HSE06 + spin-orbit coupling gives holes in Ba2GaHP4O14 (space group P-1) a Seebeck coefficient at 600 K and a carrier concentration of 1e+18 cm⁻³ of 768 μV/K, a Seebeck coefficient at 600 K and a carrier concentration of 1e+19 cm⁻³ of 570 μV/K, a Seebeck coefficient at 600 K and a carrier concentration of 1e+20 cm⁻³ of 371 μV/K and a Seebeck coefficient at 600 K and a carrier concentration of 1e+21 cm⁻³ of 173 μV/K.

DFT (r2SCAN) gives SrPdCu4 (space group F-43m) a formation enthalpy of -0.08 eV atom⁻¹.

HSE06 + spin-orbit coupling predicts that holes in the valence band of InAgBaSe3 (space group P2_1/m, No. 11) has a peak thermoelectric power factor per relaxation time at 300 K of 6.7 ×10¹⁰ W/(m K² s), a peak thermoelectric power factor per relaxation time at 600 K of 13 ×10¹⁰ W/(m K² s) and a peak thermoelectric power factor per relaxation time at 900 K of 16 ×10¹⁰ W/(m K² s).

r2SCAN shifted to the HSE06 gap predicts that HgRb2F8 (space group C2/m, No. 12) has a zero-frequency electronic refractive index of 1.67, an optical dielectric constant of 2.78, a real part of the complex refractive index at 589 nm of 1.76, a zero-frequency electronic birefringence Δn(0) of 0.110, a Δn at 589 nm of 0.148 and a direct absorption onset at α = 1 μm⁻¹ of 2.68 eV.